Computed values

- AlN (P63mc), Mn migration by the interstitial mechanism, wurtzite, charge +1: HSE06 (remark: The lowest form's or the saddle's largest moves, in the smaller cell and then in HSE06, add up to over 0.8 Å, so HSE06's value is less sure; At the highest saddle the closed shell isn't the lowest electronic state; If the spin changes on the way, to 4 unpaired electrons, the barrier in r2SCAN could be as low as 0.92 eV; If the spin changes on the way, to 4 unpaired electrons, the barrier in HSE06 could be as low as 0.72 eV; If the spin changes on the way, to 2 unpaired electrons, the barrier in r2SCAN in the smaller cell could be as low as 1.69 eV) migration barrier (within the (0 0 1) plane) 3.22 eV